Computed values

DFT-r2SCAN gives Ba2Pd3CuGa4 (space group P-4m2) an ωp of 4.52 eV, a Fermi velocity vF (rms) of 5.84 ×10⁵ m/s, a ρ0 × λ of 14.5 ×10⁻¹⁶ Ω m², a lowest Drude plasma frequency of 3.25 eV, a maximum Drude plasma frequency of 5.04 eV and a product of bulk resistivity and mean free path (ρ0λ) along the optimal axis of 11.5 ×10⁻¹⁶ Ω m². DFT-r2SCAN gives MgSc3N (space group Cm) an ωp of 1.59 eV, a Fermi velocity vF (rms) of 1.66 ×10⁵ m/s, a ρ0 × λ of 34.7 ×10⁻¹⁶ Ω m², a lowest Drude plasma frequency of 0.76 eV, a maximum Drude plasma frequency of 2.22 eV and a product of bulk resistivity and mean free path (ρ0λ) along the optimal axis of 20.0 ×10⁻¹⁶ Ω m². DFT-r2SCAN predicts that Y3LaB24 (space group Pmmm) has an ωp of 5.45 eV, a Fermi velocity vF (rms) of 9.86 ×10⁵ m/s, a ρ0 × λ of 16.8 ×10⁻¹⁶ Ω m², a lowest Drude plasma frequency of 5.26 eV, a maximum Drude plasma frequency of 5.58 eV and a product of bulk resistivity and mean free path (ρ0λ) along the optimal axis of 16.4 ×10⁻¹⁶ Ω m². DFT-r2SCAN predicts that In2NiMg2 (space group I4_1/amd) has an ωp of 6.71 eV, a Fermi velocity vF (rms) of 8.91 ×10⁵ m/s, a ρ0 × λ of 10.1 ×10⁻¹⁶ Ω m², a lowest Drude plasma frequency of 6.69 eV, a maximum Drude plasma frequency of 6.74 eV and a product of bulk resistivity and mean free path (ρ0λ) along the optimal axis of 9.95 ×10⁻¹⁶ Ω m². DFT-r2SCAN predicts that ZnIrNiMg (space group F-43m) has an ωp of 5.86 eV, a Fermi velocity vF (rms) of 6.82 ×10⁵ m/s and a ρ0 × λ of 10.6 ×10⁻¹⁶ Ω m². DFT-r2SCAN gives Ba4RhPd (space group P21/c) an ωp of 1.92 eV, a Fermi velocity vF (rms) of 2.80 ×10⁵ m/s, a ρ0 × λ of 41.4 ×10⁻¹⁶ Ω m², a lowest Drude plasma frequency of 1.73 eV, a maximum Drude plasma frequency of 2.16 eV and a product of bulk resistivity and mean free path (ρ0λ) along the optimal axis of 28.8 ×10⁻¹⁶ Ω m². r²SCAN+rVV10 gives PtCs2As (space group Amm2) an ωp of 1.58 eV, a Fermi velocity vF (rms) of 3.45 ×10⁵ m/s, a ρ0 × λ of 75.6 ×10⁻¹⁶ Ω m², a lowest Drude plasma frequency of 0.17 eV, a maximum Drude plasma frequency of 2.59 eV and a product of bulk resistivity and mean free path (ρ0λ) along the optimal axis of 32.4 ×10⁻¹⁶ Ω m². DFT-r2SCAN predicts that Eu3Ni4Ga4 (space group I-43m) has an ωp of 1.89 eV, a Fermi velocity vF (rms) of 1.90 ×10⁵ m/s and a ρ0 × λ of 28.9 ×10⁻¹⁶ Ω m². DFT-r2SCAN gives Zn2NiSr (space group Cmcm) an ωp of 4.51 eV, a Fermi velocity vF (rms) of 5.33 ×10⁵ m/s, a ρ0 × λ of 14.2 ×10⁻¹⁶ Ω m², a lowest Drude plasma frequency of 3.02 eV, a maximum Drude plasma frequency of 5.25 eV and a product of bulk resistivity and mean free path (ρ0λ) along the optimal axis of 11.6 ×10⁻¹⁶ Ω m². DFT-r2SCAN gives ScAsSe (space group I4/mmm) an ωp of 4.57 eV, a Fermi velocity vF (rms) of 11.7 ×10⁵ m/s, a ρ0 × λ of 31.8 ×10⁻¹⁶ Ω m², a lowest Drude plasma frequency of 0.62 eV, a maximum Drude plasma frequency of 5.58 eV and a product of bulk resistivity and mean free path (ρ0λ) along the optimal axis of 21.5 ×10⁻¹⁶ Ω m². DFT-r2SCAN gives Ga5RuU (space group P4/mmm) an ωp of 2.83 eV, a Fermi velocity vF (rms) of 3.14 ×10⁵ m/s, a ρ0 × λ of 22.3 ×10⁻¹⁶ Ω m², a lowest Drude plasma frequency of 2.12 eV, a maximum Drude plasma frequency of 3.13 eV and a product of bulk resistivity and mean free path (ρ0λ) along the optimal axis of 19.4 ×10⁻¹⁶ Ω m². DFT-r2SCAN gives Ag3CuLa3 (space group Imm2) an ωp of 2.93 eV, a Fermi velocity vF (rms) of 3.34 ×10⁵ m/s, a ρ0 × λ of 20.5 ×10⁻¹⁶ Ω m², a lowest Drude plasma frequency of 2.57 eV, a maximum Drude plasma frequency of 3.32 eV and a product of bulk resistivity and mean free path (ρ0λ) along the optimal axis of 16.7 ×10⁻¹⁶ Ω m². DFT-r2SCAN predicts that WCr4Ru (space group F-43m) has an ωp of 3.62 eV, a Fermi velocity vF (rms) of 2.83 ×10⁵ m/s and a ρ0 × λ of 11.2 ×10⁻¹⁶ Ω m². DFT-r2SCAN predicts that Cu10ScLa (space group Pmmm) has an ωp of 4.69 eV, a Fermi velocity vF (rms) of 4.91 ×10⁵ m/s, a ρ0 × λ of 12.0 ×10⁻¹⁶ Ω m², a lowest Drude plasma frequency of 3.64 eV, a maximum Drude plasma frequency of 6.30 eV and a product of bulk resistivity and mean free path (ρ0λ) along the optimal axis of 7.56 ×10⁻¹⁶ Ω m². DFT-r2SCAN gives Rh2FeCr (space group Pmmm) an ωp of 3.88 eV, a Fermi velocity vF (rms) of 3.68 ×10⁵ m/s, a ρ0 × λ of 12.8 ×10⁻¹⁶ Ω m², a lowest Drude plasma frequency of 3.80 eV, a maximum Drude plasma frequency of 3.96 eV and a product of bulk resistivity and mean free path (ρ0λ) along the optimal axis of 11.0 ×10⁻¹⁶ Ω m². DFT-r2SCAN gives Cr4Mo3V (space group Pmmm) an ωp of 5.80 eV, a Fermi velocity vF (rms) of 6.54 ×10⁵ m/s, a ρ0 × λ of 10.2 ×10⁻¹⁶ Ω m², a lowest Drude plasma frequency of 5.48 eV, a maximum Drude plasma frequency of 6.02 eV and a product of bulk resistivity and mean free path (ρ0λ) along the optimal axis of 9.46 ×10⁻¹⁶ Ω m².